First-principles data

formula, symmetry, system, functional, median free path of the heat carriers [nm], median group velocity v_g of the heat carriers [km/s], median τ_ph (heat carriers) [ps]
ordered SrSe0.8S0.2, I4/mmm, temperature: 600 K, r2SCAN+rVV10, 17, 2.2, 8.2
MgRuO4, P21/c, at 600 K, r2SCAN meta-GGA, 6.5, 3.9, 1.6
NaNbO2 (sodium niobium oxide), P63/mmc, temperature: 300 K, r2SCAN meta-GGA, 40, 4.1, 10
BiScTe3 (bismuth scandium telluride), R3m, temperature: 300 K, r2SCAN+rVV10, 35, 1.5, 22
AgCdInS3 (silver cadmium indium sulfide), Cm, temperature: 300 K, r2SCAN+rVV10, 8.5, 1.6, 6.0
La2OSeF2, P63/m, at 600 K, r2SCAN meta-GGA, 12, 2.1, 5.2
CrSnAsO6, P42nm, at 600 K, r2SCAN+U, 42, 4.2, 8.6
CaO, P63/mmc, at 300 K, r2SCAN meta-GGA, 15, 4.2, 3.6
LaTaN3 (lanthanum tantalum nitride), Cm, temperature: 600 K, r2SCAN meta-GGA, 16, 2.8, 5.5
Lu2MnSe4, Fd-3m, at 300 K, r2SCAN+rVV10, 110, 1.8, 52
K3SbS4, Cmc21, temperature: 300 K, r2SCAN+rVV10, 1.5, 1.4, 1.2
SrZrWO6 (strontium zirconium tungsten oxide), P-31c, temperature: 300 K, r2SCAN meta-GGA, 18, 2.4, 6.9
CuAuS, Cmcm, at 300 K, r2SCAN meta-GGA, 19, 1.8, 10
Ba3ThSe7, Imm2, at 600 K, r2SCAN+rVV10, 11, 1.6, 5.5
Gd2TeS2, P-3m1, temperature: 600 K, r2SCAN+rVV10, 11, 1.9, 5.9
Mg2CdO3 (magnesium cadmium oxide), P-3m1, temperature: 300 K, r2SCAN meta-GGA, 15, 3.6, 5.9
BaSr2Te3, P-3m1, at 600 K, r2SCAN+rVV10, 13, 1.7, 6.8
HfSnS4, P2/m, at 600 K, r2SCAN+rVV10, 22, 2.7, 10
BaBe(PO4)F, Cc, temperature: 600 K, r2SCAN meta-GGA, 2.2, 2.0, 1.4
Sr3Al3Ge2SbO14, P321, temperature: 600 K, r2SCAN meta-GGA, 4.2, 2.7, 1.6
Sc2AlMoO6 (scandium aluminum molybdenum oxide), R3, temperature: 300 K, r2SCAN+U, 61, 4.2, 13
W2C, Pbcn, at 300 K, r2SCAN meta-GGA, 55, 2.0, 35